crystal & symmetry & method & result \\
\hline
Mg4CuIn & C2/c & r2SCAN meta-GGA & volume of the unit cell 497.3 Å³; number of atoms in the cell 24 \\
Ta2Al3 & C2/m & r2SCAN meta-GGA & unit cell volume 164.1 Å³; number of formula units Z 2 \\